B3 Ir2 Ru2 (R3m, no. 160), (0001) face | learned potential, on a structure that it relaxed and DFT didn't | N adsorption energy from a machine-learned potential (structure relaxed with the same potential): 0.56 eV | O adsorption energy from a machine-learned potential (structure relaxed with the same potential): 0.79 eV | MLIP adsorption energy difference (N minus O) at MLIP-optimized geometries: -0.22 eV
Er1 Ru2 Zr1 (P4/mmm, no. 123), (001) face | PET-MAD, on a structure that it relaxed and DFT didn't | N adsorption energy from a machine-learned potential (structure relaxed with the same potential): -0.70 eV